InAl2P3 [I-4m2, no. 119], +1% uniaxial strain along [001] | DSH | computed energy gap 2.3 eV